Calculated properties

We ran r2SCAN meta-GGA on La1 Ru1 Si1 (space group P4/nmm) and found that its interband ε2 (0.5 eV) is 19, its interband ε2 (0.75 eV) is 18, its interband ε2 (1 eV) is 26, its interband ε2 (1.25 eV) is 17, its interband ε2 (1.5 eV) is 14 and its interband ε2 (2 eV) is 18.